Compound & Symmetry & Functional & Conventional cell volume (Z = 2) [Å³] & Volume per atom [Å³] \\
\hline
Ca2HfBiO6 & P21/c & SevenNet-l3i5 (machine-learned potential) & 277.4 & 13.87 \\